Computed values

r2SCAN with HSE06 band edges gives a zinc antisite on the vanadium site in AgZnVO$_{4}$ (space group I$\bar{4}$, no. 82) (remark: further charges may be stable) a unpaired electrons (charge 0) of 1, a unpaired electrons (charge -2) of 1 and a unpaired electrons (charge -3) of 0.00. r2SCAN with HSE06 band edges gives niobium substituting for titanium in baddeleyite-type titania (space group P2$_{1}$/c, no. 14) (remark: further charges may be stable) a unpaired electrons (charge +1) of 0.00 and a unpaired electrons (charge 0) of 1. r2SCAN with HSE06 band edges predicts that oxygen substituting for phosphorus in MgBeSi$_{2}$P$_{4}$ (space group I$\bar{4}$, no. 82) has a unpaired electrons (charge +1) of 0.00, a unpaired electrons (charge 0) of 1 and a unpaired electrons (charge -1) of 0.00. r2SCAN with HSE06 band edges gives a germanium monovacancy in Zn$_{2}$GeSiP$_{4}$ (space group I$\bar{4}$, no. 82) (remark: further charges may be stable) a unpaired electrons (charge +2) of 0.00, a unpaired electrons (charge +1) of 1, a unpaired electrons (charge 0) of 0.00 and a unpaired electrons (charge -3) of 1. r2SCAN with HSE06 band edges gives carbon substituting for nitrogen in ZnAlON (space group Pmc2$_{1}$, no. 26) a unpaired electrons (charge +1) of 2, a unpaired electrons (charge 0) of 1 and a unpaired electrons (charge -1) of 0.00. r2SCAN with HSE06 band edges gives O vacancy in LaCuOSe (space group P4/nmm) (remark: further charges may be stable) a unpaired electrons (charge +2) of 0.00, a unpaired electrons (charge +1) of 1 and a unpaired electrons (charge 0) of 0.00. r2SCAN with HSE06 band edges predicts that a silver monovacancy in La$_{3}$AgO$_{6}$ (space group P2/m, no. 10) has a unpaired electrons (charge +3) of 2, a unpaired electrons (charge +2) of 1, a unpaired electrons (charge +1) of 0.00, a unpaired electrons (charge 0) of 1, a unpaired electrons (charge -1) of 0.00 and a unpaired electrons (charge -3) of 0.00. r2SCAN with HSE06 band edges gives Si vacancy in BaSnSi3O9 (space group P-6c2) a unpaired electrons (charge -4) of 0.00. r2SCAN with HSE06 band edges predicts that nitrogen substituting for oxygen in barium dititanate (BaTi$_{2}$O$_{5}$) (space group Pnma, no. 62) (site 4c at 0.33 0.25 0.07) (remark: further charges may be stable) has a unpaired electrons (charge +3) of 0.00, a unpaired electrons (charge +1) of 0.00, a unpaired electrons (charge 0) of 1 and a unpaired electrons (charge -1) of 0.00. r2SCAN with HSE06 band edges gives fluorine substituting for selenium in Be$_{2}$TeSe (space group I$\bar{4}$2d, no. 122) a unpaired electrons (charge +1) of 0.00, a unpaired electrons (charge 0) of 1 and a unpaired electrons (charge -1) of 0.00. r2SCAN with HSE06 band edges gives antimony substituting for tin in K$_{2}$Sn(NH$_{2}$)$_{6}$ (space group R$\bar{3}$, no. 148) a unpaired electrons (charge +1) of 0.00, a unpaired electrons (charge 0) of 1 and a unpaired electrons (charge -1) of 0.00. r2SCAN with HSE06 band edges predicts that Se on P's site in MnP4 (space group Cc) (site 4a at 0.2 0.25 0.44) (remark: further charges may be stable) has a unpaired electrons (charge +1) of 0.00 and a unpaired electrons (charge 0) of 1. r2SCAN with HSE06 band edges predicts that a beryllium monovacancy in Ag$_{2}$BeGeSe$_{4}$ (space group I$\bar{4}$, no. 82) (remark: further charges may be stable) has a unpaired electrons (charge 0) of 2, a unpaired electrons (charge -1) of 1 and a unpaired electrons (charge -2) of 0.00. r2SCAN with HSE06 band edges gives interstitial B in Tm3B5O12 (space group Pmna) (remark: further charges may be stable) a unpaired electrons (charge +3) of 0.00, a unpaired electrons (charge +2) of 1, a unpaired electrons (charge +1) of 0.00, a unpaired electrons (charge -1) of 0.00 and a unpaired electrons (charge -3) of 0.00. r2SCAN with HSE06 band edges gives an oxygen monovacancy in natrotantite (Na$_{2}$Ta$_{4}$O$_{11}$) (site 36f at 0.03 0.28 0.53) (remark: further charges may be stable) a unpaired electrons (charge +2) of 0.00, a unpaired electrons (charge +1) of 1 and a unpaired electrons (charge 0) of 0.00. r2SCAN with HSE06 band edges gives cobalt substituting for hafnium in perovskite strontium hafnium sulfide (space group Pnma, no. 62) a unpaired electrons (charge +3) of 4, a unpaired electrons (charge +2) of 3, a unpaired electrons (charge -2) of 3 and a unpaired electrons (charge -3) of 2.